First-principles data

HSE06 gives Cs2AuCuTe2 in C2/m, No. 12 a unit cell volume of 541.1 Å³ and a number of atoms in the cell of 12.
PBEsol predicts that H2MnFeO4 in Pmc21, No. 26 has a cell volume V of 128.0 Å³ and a number of formula units Z of 2.
PBEsol predicts that Ti2CN in R-3m, No. 166 has a unit cell volume (hexagonal axes) of 115.0 Å³ and a number of atoms in the cell of 12.
r2SCAN predicts that Y2FeRu5B2 in P4/mbm has a unit-cell volume (Z = 2) of 277.2 Å³ and a volume per atom of 13.86 Å³.
r²SCAN+U gives Mg3NiSi2O8 in R-3m, No. 166 a unit cell volume (hexagonal axes, 42 atoms) of 392.3 Å³.
r2SCAN predicts that β-Mn-type Mo3Al2C has a volume of the conventional unit cell of 321.6 Å³ and a number of formula units Z of 4.
MACE-MPA-0 (machine-learned potential) predicts that Cd2Sn3O8 in C2/m, No. 12 has a volume of the unit cell of 369.0 Å³ and a number of formula units Z of 2.
r²SCAN+SOC predicts that Ti2VMo2 in R-3m, No. 166 has a unit cell volume (hexagonal axes, Z = 3) of 230.7 Å³.
r2SCAN predicts that CeAl2 (cerium dialuminide) in Fd-3m, No. 227 has a cell volume (Z = 8) of 510.2 Å³ and a volume per atom of 21.26 Å³.
MACE-MPA-0 (machine-learned potential) gives GdIr3Pt2 in P6/mmm, No. 191 a cell volume (6 atoms) of 107.5 Å³.
revTPSS predicts that marcasite-type osmium diphosphide has a volume of the unit cell of 87.24 Å³ and a number of atoms in the cell of 6.
LAK predicts that Sn3Ge3Pb4 in Imm2, No. 44 has a unit cell volume of 734.9 Å³ and a number of formula units Z of 2.